Q: What does r2SCAN+U give for wurtzite CoO (P63mc)?
A: The unit cell volume (4 atoms) is 47.72 Å³.